## UO₂F₂ (R3̄m, rhombohedral), negative charge carriers (e⁻)
HSE06+SOC results
remark: The electrons are so heavy that they may hop rather than move in bands, which the calculation assumes
maximum power factor divided by relaxation time at 300 K: 8.4 ×10¹⁰ W/(m K² s)
maximum power factor divided by relaxation time at 600 K: 8.2 ×10¹⁰ W/(m K² s)
maximum power factor divided by relaxation time at 900 K: 6.9 ×10¹⁰ W/(m K² s)

## HP-KB₃O₅, negative charge carriers (e⁻)
HSE06+SOC results
maximum power factor divided by relaxation time at 300 K: 3.3 ×10¹⁰ W/(m K² s)
maximum power factor divided by relaxation time at 600 K: 9.2 ×10¹⁰ W/(m K² s)
maximum power factor divided by relaxation time at 900 K: 16 ×10¹⁰ W/(m K² s)

## AgBi₂S₃Cl (P2₁/m, monoclinic), negative charge carriers (e⁻)
r²SCAN+SOC results
remark: The undoped crystal's own electrons and holes change the coefficient by 10 μV/K or more up to 10¹⁹ per cm³ at 900 K, and the second set's often at heavier doping and lower temperature too. Those values hang on the gap, and on giving electrons and holes the same relaxation time. r2SCAN usually makes a gap too narrow. HSE06 gives these bands a gap of 1.16 eV
maximum PF/τ at 300 K with a Seebeck coefficient of at least 100 μV/K in magnitude: 3.7 ×10¹⁰ W/(m K² s)

## Sr2CeO4 (Pbam), electrons
r²SCAN+SOC results
remark: The electrons are so heavy that they may hop rather than move in bands, which the calculation assumes
maximum power factor divided by relaxation time at 300 K: 3.7 ×10¹⁰ W/(m K² s)
maximum power factor divided by relaxation time at 600 K: 2.6 ×10¹⁰ W/(m K² s)
maximum power factor divided by relaxation time at 900 K: 2.4 ×10¹⁰ W/(m K² s)

## Hg2CdS3 (Cmc21), electrons
r²SCAN+SOC results
remark: The undoped crystal's own electrons and holes change the coefficient by 10 μV/K or more up to 10¹⁸ per cm³ at 900 K, and the second set's often at heavier doping and lower temperature too. Those values hang on the gap, and on giving electrons and holes the same relaxation time. r2SCAN usually makes a gap too narrow. HSE06 gives these bands a gap of 1.02 eV
maximum power factor divided by relaxation time at 300 K: 0.94 ×10¹⁰ W/(m K² s)
maximum power factor divided by relaxation time at 600 K: 2.7 ×10¹⁰ W/(m K² s)
maximum power factor divided by relaxation time at 900 K: 5.0 ×10¹⁰ W/(m K² s)

## Zr₃TiO₈ (I4̄2m, tetragonal), negative charge carriers (e⁻)
HSE06+SOC results
maximum power factor divided by relaxation time at 300 K: 18 ×10¹⁰ W/(m K² s)
maximum power factor divided by relaxation time at 600 K: 30 ×10¹⁰ W/(m K² s)
maximum power factor divided by relaxation time at 900 K: 33 ×10¹⁰ W/(m K² s)

## GaOF (P4₁2₁2, tetragonal), negative charge carriers (e⁻)
r²SCAN+SOC results
maximum power factor divided by relaxation time at 300 K: 2.5 ×10¹⁰ W/(m K² s)
maximum power factor divided by relaxation time at 600 K: 7.1 ×10¹⁰ W/(m K² s)
maximum power factor divided by relaxation time at 900 K: 13 ×10¹⁰ W/(m K² s)

## Pr₂Ti₂O₅S₂ (I4/mmm, tetragonal), negative charge carriers (e⁻)
r²SCAN+SOC results
remark: The undoped crystal's own electrons and holes change the coefficient by 10 μV/K or more up to 10¹⁸ per cm³ at 900 K, and the second set's often at heavier doping and lower temperature too. Those values hang on the gap, and on giving electrons and holes the same relaxation time. r2SCAN usually makes a gap too narrow. In the DFT code and without spin-orbit coupling, HSE06 gives these bands a gap of 2.05 eV
maximum power factor divided by relaxation time at 300 K: 9.4 ×10¹⁰ W/(m K² s)
maximum power factor divided by relaxation time at 600 K: 18 ×10¹⁰ W/(m K² s)
maximum power factor divided by relaxation time at 900 K: 26 ×10¹⁰ W/(m K² s)

## SrTi₂O₅ (C2, monoclinic), free holes
HSE06+SOC results
maximum power factor divided by relaxation time at 300 K: 6.9 ×10¹⁰ W/(m K² s)
maximum power factor divided by relaxation time at 600 K: 10 ×10¹⁰ W/(m K² s)
maximum power factor divided by relaxation time at 900 K: 13 ×10¹⁰ W/(m K² s)

## YScTeO₆ (P3̄1c, trigonal), negative charge carriers (e⁻)
HSE06+SOC results
maximum power factor divided by relaxation time at 300 K: 18 ×10¹⁰ W/(m K² s)
maximum power factor divided by relaxation time at 600 K: 36 ×10¹⁰ W/(m K² s)
maximum power factor divided by relaxation time at 900 K: 45 ×10¹⁰ W/(m K² s)

## Cu2GaAlTe4 (I-4), holes
r²SCAN+SOC results
remark: The undoped crystal's own electrons and holes change the coefficient by 10 μV/K or more up to 10¹⁸ per cm³ at 900 K, and the second set's often at heavier doping and lower temperature too. Those values hang on the gap, and on giving electrons and holes the same relaxation time. r2SCAN usually makes a gap too narrow. HSE06 gives these bands a gap of 1.39 eV
maximum power factor divided by relaxation time at 300 K: 5.5 ×10¹⁰ W/(m K² s)
maximum power factor divided by relaxation time at 600 K: 20 ×10¹⁰ W/(m K² s)
maximum power factor divided by relaxation time at 900 K: 40 ×10¹⁰ W/(m K² s)

## Bi₃TaO₇ (C222₁, orthorhombic), free holes
HSE06+SOC results
maximum power factor divided by relaxation time at 300 K: 16 ×10¹⁰ W/(m K² s)
maximum power factor divided by relaxation time at 600 K: 20 ×10¹⁰ W/(m K² s)
maximum power factor divided by relaxation time at 900 K: 21 ×10¹⁰ W/(m K² s)

## KNaTe (Pnma), electrons
HSE06+SOC results
maximum power factor divided by relaxation time at 300 K: 1.9 ×10¹⁰ W/(m K² s)
maximum power factor divided by relaxation time at 600 K: 5.3 ×10¹⁰ W/(m K² s)
maximum power factor divided by relaxation time at 900 K: 9.4 ×10¹⁰ W/(m K² s)

## LiBa₂GaS₄ (P2₁/m, monoclinic), negative charge carriers (e⁻)
r²SCAN+SOC results
maximum PF/τ at 900 K with a Seebeck coefficient of at least 100 μV/K in magnitude: 17 ×10¹⁰ W/(m K² s)

## scheelite-type RbReO₄, free holes
r²SCAN+SOC results
remark: The holes are so heavy that they may hop rather than move in bands, which the calculation assumes
maximum power factor divided by relaxation time at 300 K: 10 ×10¹⁰ W/(m K² s)
maximum power factor divided by relaxation time at 600 K: 10 ×10¹⁰ W/(m K² s)
maximum power factor divided by relaxation time at 900 K: 9.5 ×10¹⁰ W/(m K² s)

## LiDyO₂ (Pnma, orthorhombic), free holes
r²SCAN+SOC results
remark: The holes are so heavy that they may hop rather than move in bands, which the calculation assumes
maximum power factor divided by relaxation time at 300 K: 21 ×10¹⁰ W/(m K² s)
maximum power factor divided by relaxation time at 600 K: 30 ×10¹⁰ W/(m K² s)
maximum power factor divided by relaxation time at 900 K: 32 ×10¹⁰ W/(m K² s)